First-principles data

Within r2SCAN meta-GGA, the W/SiGe (110) metal-semiconductor junction is found to have a γ_int of 1.55 J/m².